r2SCAN+rVV10 and r2SCAN predicts that ordered AgAlTe0.5Se1.5 (space group C2, #5) has a maximum TSM electromechanical coupling k² of 4.5 %, a maximum effective transverse piezoelectric stress constant of a clamped thin film of 0.31 C m⁻² and a largest piezoelectric energy harvesting (PEH) figure of merit of 1.2 GPa.

r2SCAN+rVV10 predicts that CdMgSiS4 (space group I-4, #82) has a modulus of rigidity (G) of 15 GPa and an E-modulus of 40 GPa.